Calculated properties

Formula & Symmetry & Functional & Result \\
\hline
InAl4P4As & R3m, rhombohedral & HSE06 & cell volume (hexagonal axes, 30 atoms) 658.9 Å³ \\
Rb2PbZn2S4 & C2/m, monoclinic & PBEsol & volume of the unit cell (Z = 2) 457.2 Å³; volume per atom 25.40 Å³ \\
CaAuZn3 & I4mm, tetragonal & r2SCAN & volume of the unit cell (Z = 2) 191.8 Å³ \\
NaScAt4 & P2/m & r²SCAN+rVV10 & volume of the conventional unit cell 236.0 Å³; number of formula units Z 1 \\
FePtAuCu & I-4m2, tetragonal & PBEsol & unit cell volume 110.7 Å³; number of formula units Z 2 \\
Na2AgAuF4 & Pm & SOGGA & volume of the conventional unit cell (Z = 1) 108.9 Å³ \\
In5Zn & Cmmm, orthorhombic & PBEsol & unit-cell volume 286.0 Å³; number of atoms in the cell 12 \\
K3OsNb2O6(BO3)2 & Ima2 & HSE06 & conventional cell volume (80 atoms) 1023 Å³ \\